DFT results

Q: What does r²SCAN give for halite (ClNa)?
A: The volume of the unit cell (8 atoms) is 173.3 Å³.

Task: estimate the r²SCAN result for half-Heusler AsCoTi.
Answer: unit cell volume 172.5 Å³ and number of atoms in the cell 12

Task: estimate the r²SCAN result for Zn4HfN4 [C2/c].
Answer: unit cell volume 936.0 Å³ and number of formula units Z 8

Task: estimate the PET-MAD-S 1.6 (machine-learned potential) result for triclinic GeMoSi$_5$W$_2$ [P1].
Answer: conventional cell volume (Z = 1) 121.8 Å³

Task: estimate the SevenNet-l3i5+D3(BJ) (machine-learned potential) result for orthorhombic Cu$_3$PS$_4$ [Pmn2$_1$].
Answer: unit cell volume 267.2 Å³ and number of atoms in the cell 16

Q: What does HISS give for hexagonal GaPt$_2$SiZn$_4$ [P$\bar{6}$m2]?
A: The unit cell volume is 122.1 Å³ and the number of atoms in the cell is 8.

Q: What does vdW-DF3-opt2 give for cubic Se$_2$Ti [Fd$\bar{3}$m]?
A: The unit cell volume is 1042 Å³ and the number of atoms in the cell is 48.

Q: What does PBEsol give for rock-salt AlN?
A: The conventional cell volume is 66.18 Å³ and the number of formula units Z is 4.

Q: What does HSE06 give for trigonal AlAsGa$_2$P$_2$ [P$\bar{3}$m1]?
A: The volume of the unit cell (Z = 1) is 103.3 Å³.

Task: estimate the PBEsol result for Ni5PdIn9 [P31m].
Answer: cell volume V 266.0 Å³ and number of formula units Z 1

Q: What does PBEsol+D3(BJ) give for tetragonal In$_2$LiSbTe$_2$ [I$\bar{4}$m2]?
A: The conventional cell volume (12 atoms) is 376.9 Å³ and the volume per atom is 31.41 Å³.

Q: What does r2SCANh give for orthorhombic Al$_3$As$_5$In$_2$ [Cmc2$_1$]?
A: The unit cell volume (40 atoms) is 990.0 Å³.